{"formula": "orthorhombic CoMnRbH6", "sg": "Imma, no. 74", "xc": "DFT (r2SCAN)", "unit cell volume (36 atoms) [Å³]": 353.9}
{"formula": "monoclinic Hf8C3N4", "sg": "C2/m, no. 12", "xc": "DFT (r2SCAN)", "unit cell volume [Å³]": 381.9, "number of formula units Z": 2, "volume per atom [Å³]": 12.73}
{"formula": "Ag2PbGeSe4", "sg": "I222", "xc": "r²SCAN+rVV10", "unit cell volume (Z = 2) [Å³]": 396.8}
{"formula": "orthorhombic Sc5As2Se", "sg": "Pnma, no. 62", "xc": "r²SCAN+rVV10", "unit cell volume (Z = 4) [Å³]": 621.8, "volume per atom [Å³]": 19.43}
{"formula": "ZrTa3C3Si", "sg": "R3m", "xc": "MACE-MPA-0 (machine-learned potential)", "unit cell volume (hexagonal axes, 24 atoms) [Å³]": 314.7}
{"formula": "tetragonal ordered Zn0.5Cd0.5Te", "sg": "P-4m2, no. 115", "xc": "DFT-LDA", "unit cell volume [Å³]": 121.3, "number of atoms in the cell": 4}
{"formula": "cubic SiN2", "sg": "Pa-3, no. 205", "xc": "optB88-vdW", "unit cell volume (Z = 4) [Å³]": 90.84}
{"formula": "orthorhombic BFCl2", "sg": "Cmcm, no. 63", "xc": "optB88-vdW", "unit cell volume [Å³]": 321.1, "number of atoms in the cell": 16}
{"formula": "In2O3", "sg": "Pbca", "xc": "DFT (PBEsol)", "unit cell volume (40 atoms) [Å³]": 501.4}
{"formula": "ScSe4", "sg": "P4/mcc", "xc": "DFT (PBEsol)", "unit cell volume (Z = 2) [Å³]": 229.7}
{"formula": "tetragonal AlIn2P2Sb", "sg": "I-4m2, no. 119", "xc": "DFT (PBE)", "unit cell volume [Å³]": 326.6, "number of formula units Z": 2}
{"formula": "SrNi2Si2", "sg": "I4/mmm", "xc": "DFT (PBE)", "unit cell volume [Å³]": 168.4, "number of formula units Z": 2, "volume per atom [Å³]": 16.84}
{"formula": "tetragonal TaY4N5", "sg": "I4, no. 79", "xc": "DFT (r2SCAN)", "unit cell volume [Å³]": 273.8, "number of atoms in the cell": 20}
{"formula": "cubic InCuAgMg", "sg": "F-43m, no. 216", "xc": "OFR2", "unit cell volume (Z = 4) [Å³]": 270.4}
{"formula": "orthorhombic PtK2Sb2", "sg": "Cmcm, no. 63", "xc": "AM05", "unit cell volume (20 atoms) [Å³]": 648.0}
{"formula": "ullmannite-type IrBiTe", "xc": "DFT (r2SCAN)", "unit cell volume [Å³]": 283.3, "number of atoms in the cell": 12}